Calculated properties

Q: What does r2SCAN+U give for the strontium copper oxide Sr₄Cu₂O₇ (C2/m)?
A: The unit cell volume is 361.9 Å³ and the number of formula units Z is 2.

Task: estimate the PBE result for TbNi9Ge4 (I4/mcm).
Answer: cell volume V (56 atoms) 735.3 Å³ and volume per atom 13.13 Å³

Q: What does MACE-MPA-0 (machine-learned potential) give for ScAlN2 (R3m)?
A: The cell volume (hexagonal axes, 24 atoms) is 303.3 Å³.

Q: What does PBE give for CsAsF₆ (cesium hexafluoroarsenate) (R3̄) (remark: doubtful)?
A: The conventional cell volume (hexagonal axes, 24 atoms) is 473.7 Å³.

Task: estimate the r²SCAN result for ZrGeSiN₄ (Imma).
Answer: cell volume 300.1 Å³ and number of atoms in the cell 28

Task: estimate the PBEsol result for intermetallic Fe₄PtNi (Cmmm).
Answer: unit-cell volume (12 atoms) 142.4 Å³

Q: What does PET-OMAD-S (machine-learned potential) give for Zn₄Te₂SSe (Amm2)?
A: The conventional cell volume is 388.0 Å³ and the number of formula units Z is 2.

Q: What does PBE give for Ba₂Si (dibarium silicide) (Pnma)?
A: The conventional cell volume is 469.7 Å³ and the number of atoms in the cell is 12.

Q: What does WC give for intermetallic MgCdZn (Imma)?
A: The cell volume (12 atoms) is 219.3 Å³.

Task: estimate the r2SCAN+rVV10 result for Tl₂In₂SeS₃ (P3̄m1).
Answer: unit-cell volume (16 atoms) 391.4 Å³

Q: What does PBEsol give for the yttrium gallium aluminum nitride Y₃GaAlN₅ (R3m)?
A: The unit cell volume (hexagonal axes, Z = 3) is 449.9 Å³.

Task: estimate the r2SCAN+rVV10 result for Sb₂Se₃ (antimony selenide) (C2/m).
Answer: conventional cell volume 555.0 Å³ and number of formula units Z 4

Task: estimate the HSE06 result for intermetallic Ta₂Ti₃Mn (R3̄m).
Answer: volume of the unit cell (hexagonal axes) 287.0 Å³, number of atoms in the cell 18 and volume per atom 15.95 Å³

Q: What does r2SCAN+D3(BJ) give for LuCl2Br (C2/m)?
A: The conventional cell volume (16 atoms) is 478.0 Å³.

Q: What does r²SCAN give for intermetallic Hf₂AuAl₃ (R3̄m)?
A: The unit cell volume (hexagonal axes, 18 atoms) is 310.3 Å³ and the volume per atom is 17.24 Å³.

Task: estimate the r2SCAN0 result for BiVO₄ (bismuth vanadate) (C2/m).
Answer: volume of the conventional unit cell 740.9 Å³ and number of formula units Z 8